DFT results

| Crystal | Functional | Remark | Interface separation energy [J/m^2] |
|---|---|---|---|
| P63/mmc Ru(0001)/Pbcm PbO(100) interface | r2SCAN+rVV10 | this method failed a lab check: work of separation | 1.26 |